Calculated properties

MACE-MPA-0 (machine-learned potential) predicts that IrPt4 (I4/m, No. 87) has a volume of 15.3 Å³/atom.
r²SCAN+U gives MnPO4 (C2/c, No. 15) a rms displacement at 298 K (O, a) of 0.085 Å, a rms displacement at 298 K (O, b) of 0.078 Å and a rms displacement at 298 K (O, c) of 0.083 Å.
r²SCAN+U+rVV10 predicts that NaScCrCl6 (C2/c, No. 15) has a formation energy of -1.99 eV/atom.
r2SCAN gives TiRh2Cu (P4/mmm, No. 123) a colour CIELAB (L*) of 85, a colour CIELAB (a*) of -1, a colour CIELAB (b*) of -3 and a colour CIELAB (C*) of 3.
r2SCAN gives Cu7Ge3 (C2/m, No. 12) a volume of 12.8 Å³/atom.
HSE06 predicts that a Fe atom occupying a Zr site (FeZr) in non-crystalline O66.67Zr33.33 (remark: this method missed its lab check; a learned potential made the glass) has a standard deviation over sites of the vertical level above valence band (charge 0 to -1) of 0.27 eV, a standard deviation over sites of the vertical level above valence band (charge -1 to 0) of 0.17 eV, a standard deviation over sites of the vertical level above valence band (charge -1 to -2) of 0.21 eV and a standard deviation over sites of the vertical level above valence band (charge -2 to -1) of 0.33 eV.
r2SCAN predicts that ilmenite-type LiAsO3 (R-3, No. 148) has a mean phonon frequency (Li) of 346 cm-1, a mean phonon frequency (As) of 321 cm-1 and a mean phonon frequency (O) of 516 cm-1.
r2SCAN predicts that Cd4S2SeTe (I-42m) has a lowest optical phonon at the zone centre (negative if imaginary) of 45.39 cm⁻¹.